Computed values

| Formula | Symmetry | Functional | Remark | Magnetic moment per formula unit [μB] |
|---|---|---|---|---|
| MgTiN2 | R32 | r2SCAN | - | 0.00 |
| CaPtSi3 | I4mm | PBE | - | 0.00 |
| ThCu3 | Cmcm | r2SCAN | - | 0.00 |
| NdAgTe2 | P-42_1m | r²SCANh | 4f moments left out | 0.00 |
| AgVMoTeO8 | P-1 | r2SCAN | - | 0.00 |
| Ni5CuP | P4/mmm | r2SCAN | - | 0.00 |
| Li3TaSe4 | P-43m | PBE | - | 0.00 |
| PbHfO3 | Pbam | r2SCAN | - | 0.00 |
| Mn2CuNiSe4 | P-42m | r2SCAN | doubtful; another spin order may be lower | 7.00 |
| Bi2(TeO3)3 | P6_3/m | r2SCAN | - | 0.00 |
| Nb8Co2Al9 | P-6m2 | r2SCAN | - | 0.00 |
| VO | R-3m | WC | - | 0.00 |
| Gd2ZrO5 | Cmcm | HSE06 | other calculations of this phase find no net moment | 14.0 |
| In4SiS4 | Pa-3 | r2SCAN | - | 0.00 |
| AuO | C2/m | r2SCAN | - | 0.00 |
| Zn3TeO6 | R-3 | HSE06 | - | 0.00 |